Formula & Symmetry & Method & Result \\
\hline
Ba3Sr & Fm-3m & HSE06 & conventional cell volume 1036 Å³; number of atoms in the cell 16; volume per atom 64.73 Å³ \\
monoclinic Al3InP3Sb & No. 8 & r2SCAN & unit cell volume 381.7 Å³; number of formula units Z 2; volume per atom 23.86 Å³ \\
1T-PdSe2 & - & r²SCAN+SOC & conventional cell volume 61.60 Å³; number of atoms in the cell 3 \\
In3GaTeSe2S & P2/m & MACE-MPA-0+D3(BJ) (machine-learned potential) & volume of the unit cell 469.9 Å³; number of formula units Z 2 \\
monoclinic Mg2PbGe3Sn2Se8 & No. 12 & PET-OMat-S (machine-learned potential) & unit-cell volume (32 atoms) 788.6 Å³ \\
trigonal Hg6SeS2Te3 & No. 157 & SevenNet-0 (machine-learned potential) & unit cell volume 391.6 Å³; number of atoms in the cell 12 \\
trigonal TaSi3C4 & No. 156 & PET-MAD-S 1.6 (machine-learned potential) & unit cell volume (16 atoms) 180.5 Å³ \\
Sr2BiI & R-3m & PBEsol & volume of the unit cell (hexagonal axes, 12 atoms) 473.4 Å³ \\
tetragonal Mn2LiCsP2 & No. 129 & HSE06+D3 & volume of the conventional unit cell 249.7 Å³; number of formula units Z 2; volume per atom 20.81 Å³ \\
hexagonal Sn3Pt3Sc2 & No. 193 & r2SCAN & volume of the conventional unit cell 326.9 Å³; number of atoms in the cell 16; volume per atom 20.43 Å³ \\
orthorhombic In7NP6 & No. 44 & LDA & unit cell volume 657.5 Å³; number of formula units Z 2; volume per atom 23.48 Å³ \\
hexagonal GaNi2Na & No. 194 & HSE06 & cell volume V (8 atoms) 144.5 Å³ \\
AgAu7Sn8Sb8 & P1 & PET-MAD-S 1.6 (machine-learned potential) & volume of the conventional unit cell 610.8 Å³; number of formula units Z 1 \\
triclinic GaAsSSe3 & No. 1 & HSE06 & volume of the unit cell (Z = 1) 165.6 Å³ \\
InBNSb & R3m & SCAN & unit cell volume (hexagonal axes, 12 atoms) 207.1 Å³ \\
cubic SrH2 & No. 225 & r²SCAN+rVV10 & unit cell volume (12 atoms) 198.7 Å³ \\